compound & space group & system & theory & result & experimental value \\
\hline
B1 AgCl & - & external pressure of 4 GPa & PBEsol & hole effective mass (harmonic mean over directions) 0.581 m0; G$_{H}$ 7.67 GPa; polycrystalline Young's modulus (Hill) 22.28 GPa; elastic stiffness c11 115.3 GPa; elastic stiffness c12 58.27 GPa & AgCl (Fm-3m) at ambient pressure: Young's modulus 19.99 GPa (single crystal), C11 60 GPa (single crystal, 298 K); AgCl (NaCl type, Fm-3m) at ambient pressure: C12 36.11 GPa (single crystal, 300 K); AgCl (rock salt, Fm-3m) at ambient pressure: shear modulus 8.1 GPa (300 K, Hill average of single-crystal constants, ultrasonic pulse) \\
wurtzite SiGe & P63mc & -0.8% biaxial strain in the (0001) plane & GLLB-SC & hole effective mass (harmonic mean over directions) 0.197 m0 & - \\